Q: What does PET-OMat-S (machine-learned potential) give for the point defect Sb_{Ru} (q = 0) in RuTaSb (F-43m) (24-atom cell, from the pure elements)?
A: The formation energy E_f is 6.08 eV.